Calculated properties

r2SCAN + spin-orbit coupling gives Cu2MgSiTe3S (Cm) (remark: The undoped crystal's own electrons and holes change the coefficient by 10 μV/K or more up to 10¹⁸ per cm³ at 900 K, and the second set's often at heavier doping and lower temperature too. Those values hang on the gap, and on giving electrons and holes the same relaxation time. r2SCAN usually makes a gap too narrow. HSE06 gives these bands a gap of 1.62 eV) an undoped Seebeck coefficient along the best-conducting direction at 600 K of -54 uV/K, an undoped Seebeck coefficient along the best-conducting direction at 900 K of -71 uV/K, a thermopower S at 600 K (undoped, direction of second-highest electrical conductivity) of -241 uV/K, a thermopower S at 900 K (undoped, direction of second-highest electrical conductivity) of -244 uV/K, a zero-doping Seebeck coefficient at 600 K in the third most conductive principal direction of -479 uV/K and a zero-doping Seebeck coefficient at 900 K in the third most conductive principal direction of -94 uV/K.
HSE06 + spin-orbit coupling predicts that Zn5Te4S (Imm2) has a thermopower S (undoped, T = 900 K) of -473 uV/K.
HSE06 + spin-orbit coupling predicts that Ba<sub>2</sub>Sn (No. 62) has a thermopower S (undoped, a direction, 300 K) of -373 uV/K, a thermopower S (undoped, a direction, 600 K) of -170 uV/K, a thermopower S (undoped, a direction, 900 K) of -147 uV/K, a thermopower S (undoped, b direction, 300 K) of 22 uV/K, a thermopower S (undoped, b direction, 600 K) of -22 uV/K and a thermopower S (undoped, b direction, 900 K) of -65 uV/K.
HSE06 + spin-orbit coupling predicts that Sn<sub>3</sub>S<sub>4</sub> (No. 166) has a thermopower S (undoped, T = 300 K) of 10 uV/K, a thermopower S (undoped, T = 600 K) of 8 uV/K and a thermopower S (undoped, T = 900 K) of 7 uV/K.